Task: estimate the r2SCAN+U with independent particles and HSE06's gap result for Li15CuNi4(PO4)8 (P1) (gap: HSE06, wavelength: 589, thickness: 500).
Answer: α at λ = 589 nm 0.00 per μm, theoretical maximum solar cell efficiency for a film 500 nm thick 3.0 %, high-frequency dielectric constant ε∞ in the independent-particle approximation 2.56 and Abbe number Vd 33.6